crystal	space group	case	functional	surface semilocal EA [eV]	surface ionization potential (semilocal DFT) [eV]
Ca2MnF6	P4_2/mnm	(110) surface	r²SCAN+U+rVV10	2.47	6.60